Simulation summary

Li2NiO2 in Immm, No. 71; r2SCAN+U; conventional cell volume 92.30 Å³; number of formula units Z 2; volume per atom 9.230 Å³
B1 BaSe; SCAN; conventional cell volume (8 atoms) 292.4 Å³; volume per atom 36.55 Å³
Sc2BN3 in P-3m1, No. 164; LDA; cell volume (6 atoms) 54.12 Å³
Hf2B3C in Imm2, No. 44; r2SCAN; unit cell volume 114.7 Å³; number of formula units Z 2
Bi2Os2O7 pyrochlore; SevenNet-0 (machine-learned potential); volume of the unit cell (Z = 8) 1143 Å³; volume per atom 12.98 Å³
La2Pt2InGe2Sb in Immm, No. 71; r2SCAN; cell volume 735.4 Å³; number of atoms in the cell 32; volume per atom 22.98 Å³
rock-salt GaAs in Fm-3m; HSE06; cell volume V (8 atoms) 151.4 Å³
PbAl2HfO6 in I-42m, No. 121; PET-MAD-S 1.6 (machine-learned potential); unit cell volume 206.6 Å³; number of formula units Z 2